Calculated properties

Task: estimate the WC result for ordered Mg₀.₂₅Cd₀.₇₅S₀.₅Se₀.₅ in R3m.
Answer: V/N 26.4 Å^3/atom